Simulation summary

Crystal; Space group; Method; Monolayer ionization potential [eV]; E_vac − E_CBM (monolayer) [eV]; Monolayer thickness between outermost atomic centers [Å]; Repeat distance per layer in the bulk [Å]; Shortest interlayer contact [Å]
LiI·2H2O; P-1; r2SCAN+rVV10; 6.37; 1.85; 4.03; 6.11; 2.60